Simulation summary

Within B3LYP, MnNa2Ge2Se6 [I4/mcm, tetragonal] is found to have a local spin moment on Mn of 4.40 Bohr magnetons. alpha-MnAs [P6_3/mmc, hexagonal] was studied in DFT-PBE, where its local spin moment on Mn equals 2.89 Bohr magnetons and its local spin moment on As equals 0.11 Bohr magnetons. In the lab, it shows an ordered moment of 2.7 μB (NiAs type, powder, for Mn, 293 K, magnetic form factor extrapolated to zero scattering vector, neutron diffraction) and an ordered moment of 0.23 μB (NiAs type, for As, induced, antiparallel to Mn moment, neutron diffraction).